[WC] trigonal V2YO6 in P-31m (remark: another spin order may be lower): total magnetic moment per formula unit = 1.00 μB
[DFT-r2SCAN] monoclinic CoTa2Si2 in C2/m: total magnetic moment per formula unit = 0.00 μB
[DFT-HSE06] rhombohedral Mo2SiO5 in R32: total magnetic moment per formula unit = 0.00 μB
[r²SCAN+U] triclinic WZnO4 in P-1: total magnetic moment per formula unit = 0.00 μB
[DFT-r2SCAN] monoclinic AuLiF4 in C2/c: total magnetic moment per formula unit = 0.00 μB
[r²SCAN+rVV10] PdIn2Se4 in C2/c: total magnetic moment per formula unit = 0.00 μB
[SCAN] cubic Laves phase V2Hf (remark: in its own antiferromagnetic order): total magnetic moment per formula unit = 0.00 μB
[DFT-r2SCAN] monoclinic RuAgSbO6 in C2/c: total magnetic moment per formula unit = 2.00 μB
[r²SCAN+rVV10] RuIrBeB2 in I4mm: total magnetic moment per formula unit = 0.00 μB
[DFT-PBEsol] tetragonal RuMn7 in I4/mmm (remark: another spin order may be lower): total magnetic moment per formula unit = 0.98 μB
[r²SCAN+rVV10] hexagonal BiPtBa in P-6m2: total magnetic moment per formula unit = 0.00 μB
[DFT-r2SCAN] KCuCl2 in I-42m: total magnetic moment per formula unit = 0.00 μB